| formula | space group | system | theory | remark | result |
|---|---|---|---|---|---|
| HgPb3Se2Te2 | Cmmm, #65 | (010) plane strained biaxially by -2.4% | vdW-DF2 | - | mean in-plane stress, positive in tension -2.578 GPa |
| scheelite-type SrMoO4 | - | substitutional Li on the Sr site (Li_Sr) | r2SCAN with HSE06 band edges | - | zero phonon line (electron capture at charge 0) 4.15 eV; relaxation energy (electron capture at charge 0) 1.29 eV; mean phonon energy (electron capture at charge 0) 63 meV; lower bound on the Huang Rhys factor (electron capture at charge 0) 20.6; classical barrier to nonradiative capture (electron capture at charge 0) 1.59 eV; emission peak if radiative (electron capture at charge 0) 2.86 eV |
| Li3AuS2 | Ibam, #72 | - | r2SCAN | - | electron density of states mass 0.66 m_e; effective density of conduction states at 300 K 1.4e+19 per cm³; distance to the next conduction band 0.58 eV; hole mass 0.50 m_e; hole density of states mass 0.76 m_e; effective density of valence states at 300 K 1.7e+19 per cm³ |
| Ba2P2S6 | P21/c, #14 | substitutional Se on the S site (Se_S), Wyckoff position 4e (0.31, 0.53, 0.25), at the chemical potential limit most favorable to the defect | r2SCAN+rVV10 with HSE06 band edges | further charges may be stable | formation energy with Fermi level in mid gap 0.05 eV |
| NbVCo | Imma | - | r2SCAN | - | field gradient Vzz (Nb) 1.18 ×10²¹ V/m²; field gradient's asymmetry (Nb) 0.43; quadrupole coupling size (Nb) 9.15 MHz; highest NQR line (Nb) 1.50 MHz; field gradient Vzz (V) 0.80 ×10²¹ V/m²; field gradient's asymmetry (V) 0.91 |
| B2AsP | Cm, #8 | - | HSE06 | - | volume 12.5 Å³ per atom |
| Zr2CO | Pmma, #51 | - | r2SCAN | - | energy of formation -1.90 eV per atom |
| Ta4NiP | P4/mcc, #124 | - | optB86b-vdW | doubtful: it includes the strain energy of another functional's geometry | energy of formation -0.46 eV per atom |